Calculated properties

## tetragonal AlVMoO6 (space group No. 102), at 300 K
r2SCAN+U results
3rd-order/2nd-order force ratio in percent for thermal displacements with classical statistics: 13
percentage contribution of four-phonon processes to the scattering of heat-carrying phonons: 10
percent of lattice heat conduction due to interband phonon tunneling: 12

## tetragonal CuIn3P2S2 (space group No. 115), at 600 K
r2SCAN meta-GGA results
3rd-order/2nd-order force ratio in percent for thermal displacements with classical statistics: 28
percentage contribution of four-phonon processes to the scattering of heat-carrying phonons: 30
percent of lattice heat conduction due to interband phonon tunneling: 4

## trigonal BaY6Si3B6O24F2 (space group No. 156), at 600 K
r2SCAN meta-GGA results
3rd-order/2nd-order force ratio in percent for thermal displacements with classical statistics: 17
percentage contribution of four-phonon processes to the scattering of heat-carrying phonons: 10
percent of lattice heat conduction due to interband phonon tunneling: 33

## orthorhombic CsB3O5 (space group No. 19), at 300 K
r2SCAN meta-GGA results
3rd-order/2nd-order force ratio in percent for thermal displacements with classical statistics: 11

## MgMn3O7 (space group R-3), at 300 K
r2SCAN+U results
3rd-order/2nd-order force ratio in percent for thermal displacements with classical statistics: 13
percentage contribution of four-phonon processes to the scattering of heat-carrying phonons: 3
percent of lattice heat conduction due to interband phonon tunneling: 1

## triclinic SrWN3 (space group No. 1), at 300 K
r2SCAN meta-GGA results
3rd-order/2nd-order force ratio in percent for thermal displacements with classical statistics: 14
percentage contribution of four-phonon processes to the scattering of heat-carrying phonons: 8
percent of lattice heat conduction due to interband phonon tunneling: 2

## orthorhombic Mg3Nb2O8 (space group No. 64), at 600 K
r2SCAN meta-GGA results
3rd-order/2nd-order force ratio in percent for thermal displacements with classical statistics: 21
percentage contribution of four-phonon processes to the scattering of heat-carrying phonons: 6
percent of lattice heat conduction due to interband phonon tunneling: 18

## orthorhombic Cu2SnSe2S (space group No. 36), at 300 K
r2SCAN meta-GGA results
3rd-order/2nd-order force ratio in percent for thermal displacements with classical statistics: 24
percentage contribution of four-phonon processes to the scattering of heat-carrying phonons: 17
percent of lattice heat conduction due to interband phonon tunneling: 2

## Y2SeS2 (space group Immm), at 300 K
r2SCAN+rVV10 results
3rd-order/2nd-order force ratio in percent for thermal displacements with classical statistics: 17
percentage contribution of four-phonon processes to the scattering of heat-carrying phonons: 15
percent of lattice heat conduction due to interband phonon tunneling: 1

## K3Sc3SnS8 (space group R-3m), at 600 K
r2SCAN meta-GGA results
3rd-order/2nd-order force ratio in percent for thermal displacements with classical statistics: 28
percentage contribution of four-phonon processes to the scattering of heat-carrying phonons: 10
percent of lattice heat conduction due to interband phonon tunneling: 24

## monoclinic AuRhS2 (space group No. 15), at 300 K
r2SCAN meta-GGA results
3rd-order/2nd-order force ratio in percent for thermal displacements with classical statistics: 15
percentage contribution of four-phonon processes to the scattering of heat-carrying phonons: 13
percent of lattice heat conduction due to interband phonon tunneling: 1

## 12R-Ba4CeMn3O12, at 300 K
r2SCAN+U results
3rd-order/2nd-order force ratio in percent for thermal displacements with classical statistics: 15
percentage contribution of four-phonon processes to the scattering of heat-carrying phonons: 11
percent of lattice heat conduction due to interband phonon tunneling: 12

## monoclinic RbLi2Ga2(BO3)3 (space group No. 13), at 600 K
r2SCAN meta-GGA results
3rd-order/2nd-order force ratio in percent for thermal displacements with classical statistics: 21

## monoclinic TaSe3 (space group No. 11), at 300 K
r2SCAN+rVV10 results
3rd-order/2nd-order force ratio in percent for thermal displacements with classical statistics: 14
percentage contribution of four-phonon processes to the scattering of heat-carrying phonons: 3
percent of lattice heat conduction due to interband phonon tunneling: 2

## hexagonal Ca6GaN5 (space group No. 193), at 300 K
r2SCAN meta-GGA results
3rd-order/2nd-order force ratio in percent for thermal displacements with classical statistics: 17
percentage contribution of four-phonon processes to the scattering of heat-carrying phonons: 15
percent of lattice heat conduction due to interband phonon tunneling: 15

## trigonal MgNi2F6 (space group No. 162), at 600 K
r2SCAN+U results
3rd-order/2nd-order force ratio in percent for thermal displacements with classical statistics: 27
percentage contribution of four-phonon processes to the scattering of heat-carrying phonons: 12
percent of lattice heat conduction due to interband phonon tunneling: 11

## BaMg5Sb4 (space group P-3m1), at 300 K
r2SCAN+rVV10 results
3rd-order/2nd-order force ratio in percent for thermal displacements with classical statistics: 22
percentage contribution of four-phonon processes to the scattering of heat-carrying phonons: 17
percent of lattice heat conduction due to interband phonon tunneling: 14

## chalcopyrite MgSiAs2, at 600 K
r2SCAN meta-GGA results
3rd-order/2nd-order force ratio in percent for thermal displacements with classical statistics: 24
percentage contribution of four-phonon processes to the scattering of heat-carrying phonons: 19
percent of lattice heat conduction due to interband phonon tunneling: 2

## BaRh2Ge4S6 (space group Pbca), at 300 K
r2SCAN meta-GGA results
3rd-order/2nd-order force ratio in percent for thermal displacements with classical statistics: 14
percentage contribution of four-phonon processes to the scattering of heat-carrying phonons: 5
percent of lattice heat conduction due to interband phonon tunneling: 4

## orthorhombic Sr2ZnAs2 (space group No. 36), at 600 K
r2SCAN+rVV10 results
3rd-order/2nd-order force ratio in percent for thermal displacements with classical statistics: 25
percentage contribution of four-phonon processes to the scattering of heat-carrying phonons: 16
percent of lattice heat conduction due to interband phonon tunneling: 28

## monoclinic InGaCrF6 (space group No. 5), at 300 K
r2SCAN+U results
3rd-order/2nd-order force ratio in percent for thermal displacements with classical statistics: 21
percentage contribution of four-phonon processes to the scattering of heat-carrying phonons: 26
percent of lattice heat conduction due to interband phonon tunneling: 41

## monoclinic Ba2RuO2Se2 (space group No. 12), at 300 K
r2SCAN meta-GGA results
3rd-order/2nd-order force ratio in percent for thermal displacements with classical statistics: 21
percentage contribution of four-phonon processes to the scattering of heat-carrying phonons: 7
percent of lattice heat conduction due to interband phonon tunneling: 2

## orthorhombic SrMg2WN4 (space group No. 31), at 600 K
r2SCAN meta-GGA results
3rd-order/2nd-order force ratio in percent for thermal displacements with classical statistics: 21
percentage contribution of four-phonon processes to the scattering of heat-carrying phonons: 7
percent of lattice heat conduction due to interband phonon tunneling: 8